DFT results

Compound	Symmetry	System	Theory	Remark	Result
barium dititanate (BaTi₂O₅)	Pnma, no. 62	substitutional Fe on the Ti site, direct coordinates 0.27 0.25 0.9, Wyckoff symbol 4c	r2SCAN with HSE06 band edges	-	(+1/0) donor level above the valence band 1.58 eV; (+1/0) donor level below the conduction band 2.95 eV; (0/−1) acceptor level above the valence band 2.24 eV; (0/−1) acceptor level below the conduction band 2.29 eV; (−1/−2) double acceptor level above the valence band 4.05 eV
strontium gallate (SrGa₂O₄)	P2₁/c, no. 14	vacancy on the O sublattice, 4e Wyckoff site, (x, y, z) = (0.23, 0.75, 0.29)	r2SCAN with HSE06 band edges	further charges may be stable	(+2/0) transition level above the valence band 2.71 eV; (+2/0) transition level below the conduction band 2.22 eV